Calculated properties

Task: estimate the r2SCAN result for orthorhombic Ti3O2NF3 (Cmmm).
Answer: ΔR between polarizations at 555 nm 37 points